Calculated properties

compound, space group, method, result
Sr2PdLi, P4/mmm, HSE06 hybrid DFT, conventional cell volume (4 atoms) 126.9 Å³; volume per atom 31.71 Å³
SrLaCrO4, P2_12_12_1, PBE+U, conventional cell volume (28 atoms) 408.8 Å³